At the r2SCAN level, Ba3Ca3Cr2N8 (space group P2_12_12_1) shows a unit-cell volume (64 atoms) of 1078 Å³.
At the PBEsol level, LiBiTi2O6 (space group R3) shows a unit-cell volume (hexagonal axes, 30 atoms) of 338.8 Å³.
According to PBEsol, Ru2Ni (space group Cmcm) has a unit-cell volume (Z = 4) of 149.3 Å³ and a volume per atom of 12.44 Å³.
According to r2SCAN, CaCu4Al (space group Cmmm) has a unit-cell volume of 184.4 Å³, a number of formula units Z of 2 and a volume per atom of 15.37 Å³.
At the r2SCAN level, FeRhPt4 (space group P2/m) shows a unit-cell volume of 88.26 Å³ and a number of formula units Z of 1.
At the vdW-DF level, AgBiF4 (space group I4_1/amd) shows a unit-cell volume of 400.3 Å³ and a number of atoms in the cell of 24.
At the PBE level, GdNaInHg (space group P4/nmm) shows a unit-cell volume (8 atoms) of 209.0 Å³ and a volume per atom of 26.13 Å³.
At the r2SCAN level, ZrSi (space group Cmmm) shows a unit-cell volume (4 atoms) of 73.15 Å³.
According to r2SCAN, cubic perovskite CaFeO3 (space group Pm-3m) has a unit-cell volume (Z = 1) of 52.89 Å³.
At the PBE level, Hf2Cd (space group I4/mmm) shows a unit-cell volume of 131.6 Å³ and a number of formula units Z of 2.
At the PET-OMat-S (machine-learned potential) level, LiPt4Au2Cd (space group Pmmm) shows a unit-cell volume of 130.5 Å³, a number of formula units Z of 1 and a volume per atom of 16.31 Å³.
According to rev-vdW-DF2, SnPt2SSe5 (space group P3m1) has a unit-cell volume of 198.1 Å³ and a number of atoms in the cell of 9.
According to PBE+D3(BJ), In2SbBr (space group P-6m2) has a unit-cell volume (Z = 2) of 326.6 Å³ and a volume per atom of 40.82 Å³.
At the r2SCAN level, LaCo2Ir2B4 (space group P-4) shows a unit-cell volume of 214.4 Å³, a number of formula units Z of 2 and a volume per atom of 11.91 Å³.
According to PBEsol, rhodochrosite (MnCO3) (space group R-3c) has a unit-cell volume (hexagonal axes) of 299.6 Å³ and a number of formula units Z of 6.
According to r2SCAN, LuCuSn (space group P63mc) has a unit-cell volume (6 atoms) of 122.4 Å³.